First-principles data

Compound  Symmetry  Case  measured  Theory  Result
AuCs₂F  #166  -  -  WC  volume 33.8 Å3/atom
IrPb₂Pd₄Ta(001) surface  #139  -  -  r²SCAN  γ_surf 0.22 J/m²
Ni₅Pt₄Ru  #123  -  -  r²SCAN  magnetization M 0.37 μB per atom
L12 FePd₃  -  under biaxial strain of +3% in the (110) plane  unstrained FePd3 (Pm-3m): ordered moment = 3 μB (for Fe, atomically ordered, neutron diffraction)  LDA  DOS within ~0.2 eV of EF 1.142 states/eV per atom; mean Fermi velocity ⟨vF⟩ 2.607 10⁵ m/s; near-EF spin polarization -54.59 %; largest on-site spin moment 3.149 Bohr magnetons; strain energy per atom 26.53 meV atom⁻¹; mean in-plane normal stress in the tension-positive convention 10.24 GPa
InNaO₆Si₂ pyroxene  -  hole carriers  -  r2SCAN + SOC  S (900 K, doping 1e+18 cm⁻³) 809 μV K⁻¹; S (900 K, doping 1e+19 cm⁻³) 611 μV K⁻¹; S (900 K, doping 1e+20 cm⁻³) 413 μV K⁻¹; S (900 K, doping 1e+21 cm⁻³) 217 μV K⁻¹
VO(PO4)  C2/m  -  -  r2SCAN+rVV10  electron effective mass parallel to the layers 4.4 m0; density of states effective mass for electrons 12 m0; effective density of states in the conduction band at 300 K 1.1e+21 cm⁻³; E_CB2 − E_CB1 0.00 eV; hole effective mass mh* 2.4 m0; effective hole mass in the layer plane 1.7 m0
AuNaP₂  #15  -  -  r²SCAN  energy separation between the two highest valence bands 0.93 eV
CoNiSn₂  #164  -  -  LDA  formation energy per atom -0.23 eV/atom
anti-CdI2-type tantalum hemicarbide(0001) surface  -  slab: large  -  RPBE  H adsorption energy (RPBE) -1.11 eV; E_ads of OH (RPBE) -1.573 eV; RPBE adsorption energy of H relative to that of OH 0.46 eV
HgMg₂S₃  #43  Fe_Mg, Wyckoff position 8a (0, 0, 0)  -  r2SCAN with HSE06 band edges  zero-phonon line (ZPL) for hole capture at q = 0 1.54 eV; reorganisation energy λ for hole capture by a centre of charge 0 0.35 eV; ⟨ħω⟩ (h⁺ capture, initial q = 0) 34 meV; S (Huang–Rhys, lower bound) for h⁺ capture at q = 0 10.1; classical barrier ΔEb for non-radiative hole capture in the 0 charge state 1.02 eV; peak emission energy Eem for hole capture at charge 0 (if radiative) 1.19 eV
PaPuN2Se  I4mm  -  -  r²SCAN  me* 1.70 m0
F-43m InSb(110) on Fm-3m SnTe(100), fit 2  -  -  -  r2SCAN+rVV10  ideal work of separation (W_sep) 0.470 J/m²; minimum atom–atom distance between film and substrate 2.97 Å; interface dipole potential 0.264 eV